DFT results

Within r2SCAN, Sc6As5Se (C2/m) is found to have a bulk modulus of 92 GPa.

Rb3ThCl7 (Cm, #8) was studied in r2SCAN+rVV10, where its electron density of states mass equals 28 m_e, its effective density of conduction states at 300 K equals 3.6e+21 per cm³, its distance to the next conduction band equals 0.05 eV, its hole mass equals 4.3 m_e, its hole density of states mass equals 9.3 m_e and its effective density of valence states at 300 K equals 7.1e+20 per cm³.